First-principles data

crystal, space group, method, result
CoCu2Al8, C2/m, SevenNet-l3i5 (machine-learned potential), cell volume 333.8 Å³; number of atoms in the cell 22
O8Ru3Zr, Immm, r2SCAN meta-GGA, volume of the conventional unit cell (Z = 2) 264.9 Å³; volume per atom 11.04 Å³
L12 GeNi3, -, r2SCAN meta-GGA, conventional cell volume (4 atoms) 44.09 Å³; volume per atom 11.02 Å³
B5Nb5Ni2, Cmcm, r2SCAN meta-GGA, cell volume V 535.7 Å³; number of atoms in the cell 48
BaLaO8P2, P-3m1, GAM, volume of the conventional unit cell 211.8 Å³; number of formula units Z 1
KPZn, P63/mmc, HSE06 hybrid DFT, conventional cell volume (Z = 2) 148.0 Å³; volume per atom 24.66 Å³
AlGaSb2, P-4m2, DFT (PBE), unit cell volume (4 atoms) 122.0 Å³
HfO8Ti2Zr, C222, SevenNet-0+D3(BJ) (machine-learned potential), cell volume V 311.6 Å³; number of formula units Z 2; volume per atom 12.98 Å³
AlLi2NiO4, P2/c, r2SCAN+U, volume of the unit cell 130.9 Å³; number of formula units Z 2
Ca4F2O3, C2/m, r2SCAN meta-GGA, conventional cell volume 274.7 Å³; number of atoms in the cell 18
Eu3N4O9Si6, P3, PBE+U, conventional cell volume 297.7 Å³; number of atoms in the cell 22
NiPdSb4, P21/c, GAM, unit-cell volume (Z = 2) 275.5 Å³